DFT results

Calculations on rhombohedral Cu<sub>2</sub>ReCl<sub>6</sub> in R-3 with r2SCAN+rVV10 yield an electron effective mass m* of 2.90 m_e. With GGA-PBEsol, we obtain for monoclinic Li<sub>2</sub>PbGeTeS<sub>2</sub>Se in Cm an electron effective mass m* of 0.31 m_e. Calculations on orthorhombic In<sub>2</sub>AlN<sub>3</sub> in Cmc2<sub>1</sub> with r2SCAN meta-GGA yield an electron effective mass m* of 0.16 m_e. With GGA-PBEsol, we obtain for rhombohedral Mg<sub>2</sub>BiSbO<sub>6</sub> in R-3 an electron effective mass m* of 0.80 m_e. With r2SCAN meta-GGA, we obtain for orthorhombic La<sub>2</sub>SnO<sub>2</sub>Se<sub>3</sub> in Pnma an electron effective mass m* of 0.49 m_e. With r2SCAN meta-GGA, we obtain for Cu1 Mg1 O2 in I41/amd, tetragonal an electron effective mass m* of 2.90 m_e. Calculations on monoclinic Pb<sub>3</sub>SSe<sub>2</sub> in C2/c with r2SCAN meta-GGA (remark: doubtful) yield an electron effective mass m* of 0.16 m_e. Calculations on monoclinic C<sub>13</sub>H<sub>9</sub>ClF<sub>5</sub>N in Pc with r2SCAN+rVV10 yield an electron effective mass m* of 1.90 m_e. With r2SCAN+rVV10, we obtain for monoclinic NaPbBiO<sub>3</sub> in P2<sub>1</sub>/m an electron effective mass m* of 0.80 m_e. With r2SCAN+rVV10, we obtain for triclinic C<sub>7</sub>H<sub>5</sub>KO<sub>5</sub>S in P-1 an electron effective mass m* of 5.70 m_e. Calculations on Ba2TlNbO6 in R-3 (+0.8% uniaxial strain along [0001]) with TASK yield an electron effective mass m* of 0.33 m_e. Calculations on tetragonal MnGeOSe in P4/nmm with r2SCAN+rVV10 yield an electron effective mass m* of 0.98 m_e. With r2SCAN meta-GGA, we obtain for monoclinic Sr<sub>2</sub>Ag<sub>2</sub>F<sub>7</sub> in C2/m an electron effective mass m* of 49.00 m_e. Calculations on trigonal C<sub>8</sub>H<sub>2</sub>I<sub>3</sub>NO<sub>4</sub>Pb in P3<sub>1</sub> with r2SCAN+rVV10 yield an electron effective mass m* of 1.20 m_e. With r2SCAN+U+rVV10, we obtain for rhombohedral Li<sub>2</sub>MoCl<sub>6</sub> in R-3 an electron effective mass m* of 2.20 m_e. With r2SCAN+D4+SOC, we obtain for monoclinic InGa<sub>2</sub>P<sub>2</sub>Sb in Cm an electron effective mass m* of 0.08 m_e. Calculations on rhombohedral Ca<sub>3</sub>BN<sub>2</sub>I<sub>3</sub> in R32 with r2SCAN+rVV10 yield an electron effective mass m* of 0.75 m_e. With r2SCAN meta-GGA, we obtain for rhombohedral Ca<sub>2</sub>LaTaO<sub>6</sub> in R-3 an electron effective mass m* of 0.79 m_e. Calculations on trigonal Zr<sub>3</sub>BrCl<sub>7</sub> in P3m1 with r2SCAN+rVV10 yield an electron effective mass m* of 5.40 m_e. Calculations on tetragonal Mg<sub>2</sub>CdZnO<sub>4</sub> in P4mm with HLE17 yield an electron effective mass m* of 0.31 m_e. Calculations on orthorhombic ErMnO<sub>3</sub> with r2SCAN+U yield an electron effective mass m* of 1.60 m_e. With r2SCAN meta-GGA, we obtain for Mg4SSe3 in Pmm2 an electron effective mass m* of 0.24 m_e. With r2SCAN+U, we obtain for orthorhombic FeAl<sub>2</sub>TeO<sub>8</sub> in Cmmm an electron effective mass m* of 4.30 m_e. With r2SCAN+rVV10, we obtain for rhombohedral NaAg<sub>2</sub>AsCl<sub>6</sub> in R3 an electron effective mass m* of 2.00 m_e. Calculations on LiRaCuF6 in P312 with r2SCAN meta-GGA yield an electron effective mass m* of 33.00 m_e. With r2SCAN+rVV10, we obtain for Hf1 Rb1 Se3 in C2/m, monoclinic an electron effective mass m* of 1.80 m_e. With r2SCAN+rVV10, we obtain for triclinic C<sub>14</sub>H<sub>13</sub>BrO<sub>4</sub> in P-1 an electron effective mass m* of 8.60 m_e. Calculations on monoclinic BaSbO<sub>3</sub> in C2/m with mTASK (remark: doubtful) yield an electron effective mass m* of 0.26 m_e. With rVV10, we obtain for C10H34N4Li2O22P4 in P-1 (remark: doubtful: the cell isn't fully relaxed) an electron effective mass m* of 6.38 m_e. With r2SCAN meta-GGA, we obtain for orthorhombic MgTeO<sub>4</sub> in Pnc2 an electron effective mass m* of 0.41 m_e. With r2SCAN+rVV10, we obtain for rhombohedral CuAsTeSe in R3m an electron effective mass m* of 0.42 m_e. With r2SCAN meta-GGA, we obtain for rhombohedral KBiSn<sub>2</sub>O<sub>6</sub> in R3 an electron effective mass m* of 0.61 m_e.